First-principles data

Compound	Space group	Functional	Unit-cell volume [Å³]	Number of formula units Z	Volume per atom [Å³]
Bi3TiAl2O9	P4/mmm	MACE-MPA-0 (machine-learned potential)	172.2	1	11.48